Computed values

At the r²SCAN+rVV10 level, monoclinic In2HfCl6 (space group P21/c) shows a volume of the conventional unit cell (Z = 2) of 488.7 Å³. At the GGA-PBE level, tetragonal YScGa4Al2N8 (space group I-4m2) shows a volume of the unit cell (32 atoms) of 403.4 Å³ and a volume per atom of 12.61 Å³.